1. monoclinic Cs3CeU2Te6 [C2/m, #12]: r2SCAN+rVV10 absolute local spin moment on Ce including SOC 1.08 μ_B, absolute local spin moment on U including SOC 2.68 μ_B, net spin magnetic moment including spin–orbit interaction 6.77 μB per formula unit
2. La3YO6 [R-3], Mg on La's site, in the growth that favours it most: r2SCAN with HSE06 band edges E_f(q = +2, E_F = E_VBM) 1.08 eV, E_f(q = +1, E_F = E_VBM) 1.95 eV, E_f(q = 0, E_F = E_VBM) 2.95 eV, E_f(q = -1, E_F = E_VBM) 4.10 eV
3. triclinic KCoMnCl6 [P1, #1]: r2SCAN+U+rVV10 m_e* 12.00 m_e
4. orthorhombic CsTlAg2Cl4 [I222, #23]: r2SCAN+rVV10 5p-projected electron count per Cs site in the occupied bands 6.0, cesium 5p band centre (filled states only, valence band top at zero) -7.13 eV, 6s-projected electron count per Tl site in the occupied bands 1.9, thallium 6s band centre (filled states only, valence band top at zero) -3.94 eV, 6p-projected electron count per Tl site in the occupied bands 0.8, 4d-projected electron count per Ag site in the occupied bands 9.8
5. orthorhombic FeCoB2 [Pmc21, #26]: r²SCAN average Bader charge of Fe 0.52 e, average Bader charge of Co 0.24 e, average Bader charge of B -0.38 e
6. Rb3W2Cl9 [P63/mmc]: r2SCAN+U+rVV10 W–Cl nearest-neighbor distance 2.40 Å, Rb–Cl nearest-neighbor distance 3.43 Å
7. monoclinic TiSnSSe3 [Cm, #8]: DFT-LDA near-Fermi-level density of states (DOS, window half-width ≈ 0.2 eV) 0.328 states/eV per atom
8. tetragonal Fe6Pt3PdNi2 [P4/mmm, #123]: HSE calculated band-gap energy 0.00 eV
9. BiScS3 [P21/m]: r2SCAN+rVV10 K_0 38 GPa
10. trigonal MnCo2 [P-3m1, #164]: r²SCAN mean on-site force constant Φ_ii of Mn 187 N/m, mean on-site force constant Φ_ii of Co 153 N/m
11. orthorhombic BaSr4Zn2 [Cmmm, #65]: r²SCAN average Bader charge of Zn -1.59 e
12. orthorhombic MnPoO3 [Pnma, #62]: r2SCAN+U shear modulus of elasticity 51 GPa, Young modulus 132 GPa